According to r2SCAN meta-GGA, a neutral S-on-Ag antisite defect (S_Ag) in AgBaLaS3 [#11] (24-atom supercell) has a net spin magnetisation per cell of 1 Bohr magnetons and a largest on-site spin moment of 0.237 Bohr magnetons. At the r2SCAN meta-GGA level, In3Pd2PtY3 [#189] shows an In 5s orbital occupancy per atom of 1.1, a mean energy of the filled indium 5s states measured from the Fermi level of -5.86 eV, an In 5p orbital occupancy per atom of 2.3 and a mean energy of the filled indium 5p states measured from the Fermi level of -2.50 eV. At the r2SCAN meta-GGA level, Eu3LiO4 [#62] shows an average interband dielectric loss factor ε″ over the 800–2500 nm band of 2.0. At the r2SCAN meta-GGA level, Ga3O7P [#160] shows a formation energy from the elements of -2.21 eV/atom. According to r2SCAN meta-GGA, SnB2S4 [P21/c] has a second-order elastic constant C44 of 29.9 GPa, a second-order elastic constant C55 of 20.7 GPa, a second-order elastic constant C66 of 24.7 GPa, a second-order elastic constant C15 of -7.9 GPa, a second-order elastic constant C25 of -0.8 GPa and a second-order elastic constant C35 of -26.5 GPa. According to r2SCAN meta-GGA, Al4IrRhSr2 [#38] has a shear modulus G of 37.7 GPa, an elastic modulus of 94.2 GPa, a transverse contraction ratio of 0.25, a density of 5.42 g/cc, a bulk modulus −V(∂P/∂V) of 59.8 GPa and a universal anisotropy index (5G_V/G_R + K_V/K_R − 6) of 0.92. At the r2SCAN meta-GGA level, La3MnO7 [#63] shows a formation energy from the elements of -3.07 eV/atom. At the AM05 level, CuSb5Ti10 [#5] shows a density of states within about 0.4 eV of the Fermi energy of 0.984 states/eV per atom. At the r2SCAN meta-GGA level, Fe4V [#84] shows a magnetic moment of 1.52 μ_B/atom. According to r²SCAN+rVV10, tetragonal Cl5CsPb2 [#140] has a hole effective mass in the ab plane of 2.3 m_e and a m*_h,∥c of 7.3 m_e. At the r²SCAN+D3(BJ) level, the neutral Au self-interstitial (Au_i) in AuSbSn [#216] (supercell size: 24 atoms, reference: pure elements) shows a ΔE_f of 0.86 eV. At the r2SCAN meta-GGA level, Cu2EuGaO7Sr2 [#46] (300 K) shows a κ_L along a in a single 100 nm grain of 1.7 W/m-K, a single-grain lattice thermal conductivity κ_l (b axis, 100 nm grain) of 2.9 W/m-K and a lattice thermal conductivity κ_L of an individual 100 nm crystallite along the c axis of 3.5 W/m-K.